Computed values

amorphous La2Si2O7, electrons trapped by the film itself, mean over sites by HSE06 (remark: this method failed its lab check; a learned potential made the glass) => E(-/0) - E_VBM 5.15 eV, E_CBM - E(-/0) 0.68 eV, E(2-/-) - E_VBM 5.14 eV, E_CBM - E(2-/-) 0.69 eV, E(2-/0) - E_VBM 5.15 eV, E_CBM - E(2-/0) 0.69 eV